{"compound": "PbHoCuSe3", "space_group": "Pnma, no. 62", "method": "r²SCAN", "volume [Å³ per atom]": 24.1}
{"compound": "C14H13ClO4", "space_group": "P-1", "method": "r²SCAN+rVV10", "energy above hull [meV/atom]": 219, "cohesive energy [eV/atom]": 5.00, "density [g/cm³]": 1.53}
{"compound": "HfZrTi2P2", "space_group": "I4mm", "method": "rev-vdW-DF2", "density of states within about 0.2 eV of the Fermi level [states/eV per atom]": 0.503}
{"compound": "RhPt2Sn4", "space_group": "R-3m", "system": "(10-11) surface, 3.6 Å film", "method": "PET-OMAD-S (machine-learned potential)", "surface energy [J/m²]": 0.86}
{"compound": "La3PtAg", "space_group": "C2/m, no. 12", "method": "r²SCAN", "mean Bader charge (La) [e]": 1.01, "mean Bader charge (Pt) [e]": -1.91, "mean Bader charge (Ag) [e]": -1.12}
{"compound": "LaPN2", "space_group": "C2/c, no. 15", "method": "r²SCAN", "volume [Å³ per atom]": 17.5}
{"compound": "In2AlAs3", "space_group": "I-4m2, no. 119", "system": "point defect H_i, in the growth that favours it most", "method": "r²SCAN+rVV10 with HSE06 band edges", "formation energy with Fermi level in mid gap [eV]": 1.73}
{"compound": "Na3AgS2", "space_group": "Ibam, no. 72", "method": "r²SCAN", "mean on site force constant (Na) [N/m]": 42, "mean on site force constant (Ag) [N/m]": 83, "mean on site force constant (S) [N/m]": 94}
{"compound": "(S8)3(AsBr3)", "space_group": "R3m, no. 160", "method": "r²SCAN+rVV10", "mean Bader charge (As) [e]": 1.01, "mean Bader charge (S) [e]": 0.00, "mean Bader charge (Br) [e]": -0.34}
{"compound": "Ni2AuZn (100) surface", "space_group": "I-4m2, no. 119", "system": "5.6 Å film", "method": "BLYP", "remark": "doubtful", "work function [eV]": 4.34}
{"compound": "bilayer ZrSe2", "method": "r²SCAN+rVV10", "remark": "this method failed a lab check: work of separation", "work of separation [J/m²]": 0.289}
{"compound": "MnPt14Ga", "space_group": "Amm2, no. 38", "method": "r²SCAN", "mean Bader basin volume (Mn) [Å³]": 9.6, "mean Bader basin volume (Pt) [Å³]": 16.0, "mean Bader basin volume (Ga) [Å³]": 10.6}